{"formula": "SbTeCl", "sg": "P3m1, no. 156", "xc": "r²SCAN+rVV10", "theoretical density [g cm⁻³]": 5.06, "energy above the convex hull of competing phases [meV per atom]": 4, "cohesive energy E_c [eV per atom]": 2.76}